First-principles data

- SnTaS3Te (P3m1, no. 156): rev-vdW-DF2 unit cell volume (6 atoms) 139.8 Å³, volume per atom 23.29 Å³
- Pb2SnNb3O9 (P-3m1): SevenNet-0 (machine-learned potential) unit cell volume (Z = 1) 208.2 Å³, volume per atom 13.88 Å³
- Cs2O (Pnma): PBEsol unit cell volume (12 atoms) 358.0 Å³
- PtLi (P2_13, no. 198): r²SCAN unit cell volume 106.0 Å³, number of atoms in the cell 8, volume per atom 13.24 Å³
- Co2Cs8Se6I3 (P1, no. 1): r²SCAN+rVV10 unit cell volume (19 atoms) 765.1 Å³
- Ga3InTe2S2 (P3m1, no. 156): rVV10 unit cell volume 224.6 Å³, number of formula units Z 1
- Zr2FeRh (Fm-3m): MACE-MPA-0 (machine-learned potential) unit cell volume (16 atoms) 276.9 Å³
- Cr3K2SbO8 (C2/m, no. 12): r²SCAN+U unit cell volume 394.5 Å³, number of atoms in the cell 28, volume per atom 14.09 Å³
- C49 titanium disilicide (Cmcm, no. 63): HSE06 unit cell volume 168.1 Å³, number of formula units Z 4
- lutetium cobalt oxide perovskite: PBEsol unit cell volume 195.6 Å³, number of atoms in the cell 20, volume per atom 9.780 Å³
- calcium chlorofluoride (CaClF) (Pnma, no. 62): PBE unit cell volume 254.8 Å³, number of atoms in the cell 12, volume per atom 21.23 Å³
- B5CN4 (I-4m2, no. 119): r²SCAN unit cell volume (20 atoms) 120.8 Å³
- CuCsTe4 (P2_12_12_1, no. 19): r²SCAN+rVV10 unit cell volume 899.8 Å³, number of atoms in the cell 24
- LaCoNiP2 (I-4m2): PET-OMat-S (machine-learned potential) unit cell volume 160.9 Å³, number of formula units Z 2
- NiLaB2 (Amm2, no. 38): PBEsol unit cell volume (Z = 2) 120.0 Å³
- Sc5CS4 (I4/m, no. 87): r²SCAN unit cell volume 336.6 Å³, number of atoms in the cell 20, volume per atom 16.83 Å³
- RhIr2Se8 (P-1, no. 2): r²SCAN unit cell volume (Z = 1) 218.3 Å³
- lithium chloride (LiCl) (P6_3mc, no. 186): r²SCAN+rVV10 unit cell volume (Z = 2) 80.28 Å³
- Ni2Fe3MnGe2 (Fmmm, no. 69): r²SCAN unit cell volume 384.8 Å³, number of atoms in the cell 32
- Ag5MgY6 (Immm, no. 71): r²SCAN unit cell volume (24 atoms) 584.2 Å³
- Ta4ZnAlC2 (P-6m2): r²SCAN unit cell volume (Z = 1) 114.3 Å³
- BeZn3Te4 (R3m): MACE-MPA-0+D3(BJ) (machine-learned potential) unit cell volume (hexagonal axes, 24 atoms) 645.9 Å³, volume per atom 26.91 Å³
- TbMnO3 (Pnma): rVV10 unit cell volume 234.0 Å³, number of atoms in the cell 20
- SnSi3 (Cm, no. 8): LDA unit cell volume 180.8 Å³, number of formula units Z 2